1. SrS3 (space group Aea2): HSE06 unit cell volume (Z = 4) 407.3 Å³
2. AgZr (space group #164): PBEsol unit cell volume 77.30 Å³, number of atoms in the cell 4
3. Zr2AgIn (space group #47): PET-OMAD-S (machine-learned potential) unit cell volume (4 atoms) 80.49 Å³, volume per atom 20.12 Å³
4. lithium orthoniobate (space group #121): optB86b-vdW unit cell volume (Z = 2) 183.0 Å³